compound & space group & method & remark & result & experimental value \\
\hline
FeAl3N4 & P-42m & hybrid DFT (HSE06) & - & theoretical smallest direct gap 2.47 eV & - \\
SrCu2O2 & I41/amd & hybrid DFT (HSE06) & - & theoretical smallest direct gap 3.23 eV; theoretical energy gap including spin-orbit interaction 3.17 eV; ρ 5.54 g/cm^3; energy relative to competing phases -8 meV atom⁻¹ & band gap 3.2 eV (p-type), band gap 3.3 eV (tetragonal, direct), density 5.54 g/cm³ (single crystal, X-ray density, X-ray diffraction) \\
Ba7Ti2Nb4O21 & R-3m & DFT (r2SCAN) & - & theoretical smallest direct gap 3.12 eV & - \\
YMg7Al13C14 & P1 & r2SCANh & - & theoretical smallest direct gap 2.49 eV; ρ 3.16 g/cm^3 & - \\
MgMnGaO4 & P4122 & r2SCAN+U & - & theoretical smallest direct gap 1.54 eV & - \\
ZnIn2NF5 & Pmn21 & hybrid DFT (HSE06) & - & theoretical smallest direct gap 1.89 eV & - \\
Rb3Ag3P2 & R-3m & hybrid DFT (HSE06) & - & theoretical smallest direct gap 2.00 eV; theoretical energy gap including spin-orbit interaction 1.97 eV & - \\
Na5CoO2(CO3) & P2 & r2SCAN+U & - & theoretical smallest direct gap 2.35 eV & - \\
CsAgH2 & I-42d & hybrid DFT (HSE06) & - & theoretical smallest direct gap 3.54 eV; theoretical energy gap including spin-orbit interaction 3.53 eV & - \\
Sr3SiO5 & I4/mcm & DFT (r2SCAN) & - & theoretical smallest direct gap 4.67 eV & - \\
(NH4)2Mn3(P2O7)2·2H2O & P21/c & hybrid DFT (HSE06) & - & theoretical smallest direct gap 5.13 eV & - \\
Sr2TcO4 & I4/mmm & DFT (r2SCAN) & - & theoretical smallest direct gap 1.91 eV & - \\
ErSb2O4Cl & P4/mmm & hybrid DFT (HSE06) & 4f levels left out & theoretical smallest direct gap 2.46 eV; theoretical energy gap including spin-orbit interaction 1.73 eV; theoretical smallest same-k valence-to-conduction gap with SOC 2.44 eV & - \\
SrAs2Te & Cmcm & hybrid DFT (HSE06) & - & theoretical smallest direct gap 1.06 eV; theoretical energy gap including spin-orbit interaction 0.89 eV & - \\
MgMnInO4 & P4122 & hybrid DFT (HSE06) & - & theoretical smallest direct gap 2.88 eV & - \\
LaZnFeSnO6 & Pc & r2SCAN+U & - & theoretical smallest direct gap 2.92 eV; theoretical energy gap including spin-orbit interaction 2.87 eV & - \\
CaCd2Cl6 & R3 & r2SCAN+rVV10 & - & theoretical smallest direct gap 4.26 eV & - \\
C12H7N2O7Pr & Cc & r2SCAN+rVV10 & 4f levels left out & theoretical smallest direct gap 2.33 eV & - \\
AgCuPu2O8 & P-1 & DFT (r2SCAN) & - & theoretical smallest direct gap 0.56 eV; theoretical energy gap including spin-orbit interaction 0.50 eV & - \\
Sr3USc2P6 & C2/m & hybrid DFT (HSE06) & - & theoretical smallest direct gap 1.44 eV; theoretical energy gap including spin-orbit interaction 1.13 eV; theoretical smallest same-k valence-to-conduction gap with SOC 1.45 eV & - \\
BiAsSe3 & Pnma & HSE06+D3 & - & theoretical smallest direct gap 1.20 eV; theoretical energy gap including spin-orbit interaction 0.84 eV; ρ 7.00 g/cm^3; energy relative to competing phases 25 meV atom⁻¹ & - \\
Ba2GaAlTe5 & Cmc21 & hybrid DFT (HSE06) & - & theoretical smallest direct gap 1.24 eV; theoretical energy gap including spin-orbit interaction 0.96 eV; theoretical smallest same-k valence-to-conduction gap with SOC 1.01 eV & - \\
Sr2GeTe4 & P21/m & hybrid DFT (HSE06) & - & theoretical smallest direct gap 1.03 eV; theoretical energy gap including spin-orbit interaction 0.72 eV; theoretical smallest same-k valence-to-conduction gap with SOC 0.90 eV & - \\
Li3InAs2 & Ibam & hybrid DFT (HSE06) & - & theoretical smallest direct gap 1.22 eV; theoretical energy gap including spin-orbit interaction 0.77 eV & - \\